Calculated properties

formula & space group & functional & colour parameter L* & color coordinate a* & CIELAB yellow-blue coordinate b* & CIE 1976 a,b chroma \\
\hline
Sc2Ir2GaAl3 & Cm & r²SCAN & 78 & 0.00 & 7 & 7 \\
Ta6PtGa & Pm-3 & r²SCAN & 84 & -2 & 5 & 5 \\
Hf10Sn7 & P-31m & r²SCAN & 74 & 2 & 1 & 3 \\
Ta3CP & Cmcm & r²SCAN & 75 & 1 & -1 & 1 \\
Ti6Ir5Cu & Immm & r²SCAN & 75 & 3 & 0.00 & 3 \\
MgPdIn5 & P4/mmm & r²SCAN & 93 & -1 & 3 & 3 \\
CaScAuSn & F-43m & r²SCAN & 75 & -4 & -1 & 4 \\
BaAg2Zn4 & I4/mmm & r²SCAN & 82 & -1 & -5 & 5 \\